DFT results

r2SCAN+rVV10 run on PtAsP (space group #198) finished: unit-cell volume = 200.2 Å³, number of formula units Z = 4